Simulation summary

## P21/c Pd7Se2(100) on I4/mcm FeSn2(110)
r2SCAN+rVV10 results
work of separation: 2.61 J m-2
minimum interfacial distance: 2.52 Å
CPD: 0.561 eV

## P4/mmm TiAlN2(001) [rock salt (100)] on F-43m CdS(100)
r2SCAN+rVV10 results
remark: this method failed a lab check: work of separation
work of separation: 1.20 J m-2

## film of hexagonal Tm(0001) on Heusler Co2FeSi(111)
r2SCAN+rVV10 results
work of separation: 4.66 J m-2
minimum interfacial distance: 2.39 Å
CPD: -0.953 eV

## film of tetragonal InGaP2(100) [zincblende (110)] on orthorhombic BaTiO3(010)
r2SCAN+rVV10 results
work of separation: 1.17 J m-2
minimum interfacial distance: 2.21 Å
interface dipole: 1.62 eV

## film of hexagonal BeO(11-20) on hexagonal K3P(0001)
r2SCAN+rVV10 results
work of separation: 0.246 J m-2
minimum interfacial distance: 2.79 Å
interface dipole: 0.0521 eV

## film of bcc Li(100) on cubic TbHg(100), fit 4
r2SCAN+rVV10 results
work of separation: 1.66 J m-2
minimum interfacial distance: 2.51 Å
CPD: -1.34 eV

## film of rhombohedral BaTiO3(11-20) on cubic BaSnO3(100), fit 2
r2SCAN+rVV10 results
work of separation: 1.30 J m-2
minimum interfacial distance: 2.02 Å
interface dipole: -0.981 eV

## CuAu(101) on CuAlO2(01−12) (delafossite structure)
r2SCAN+rVV10 results
remark: this method failed a lab check: a work of adhesion's change between two substrates
work of separation: 1.06 J m-2
work of adhesion Wad (at most 2γ_metal): 1.06 J m-2
Young contact angle θY: 104 deg

## film of tetragonal Ta2Se(001) on α-Pt2Si(101)
r2SCAN+rVV10 results
work of separation: 0.886 J m-2
minimum interfacial distance: 2.59 Å
CPD: -1.19 eV

## W(110)/Al-terminated 211 MAX-type Ta2AlC(0001) interface
r2SCAN+rVV10 results
work of separation: 4.40 J m-2
work of adhesion Wad (at most 2γ_metal): 4.40 J m-2
Young contact angle θY: 83 deg
interface spacing: 2.24 Å

## P63mc AlN(10-10) on P63/mmc LiO(10-10)
r2SCAN+rVV10 results
work of separation: 1.12 J m-2
minimum interfacial distance: 1.84 Å
interface dipole: 2.26 eV

## CuPd(110)/calcite-type CaCO3(10−14) interface
r2SCAN+rVV10 results
remark: this method failed a lab check: a work of adhesion's change between two substrates
work of separation: 0.720 J m-2
work of adhesion Wad (at most 2γ_metal): 0.721 J m-2
Young contact angle θY: 129 deg